Calculations on YTiN2 in R-3m with r2SCAN yield an energy above the hull (EAH) of 120 meV atom⁻¹, an atomisation energy per atom of 6.43 eV per atom, a DOS at the Fermi level of 0.33 per eV per atom, an unrenormalized Sommerfeld coefficient γ_0 of 3.08 mJ/(mol K²) and a density of 5.83 g/cm^3.